Calculated properties

Calculations on layered LiMoO₂ [R3̄m, no. 166] with PBEsol+DMFT yield an electronic specific-heat coefficient γ of 2.568 mJ/(mol K²).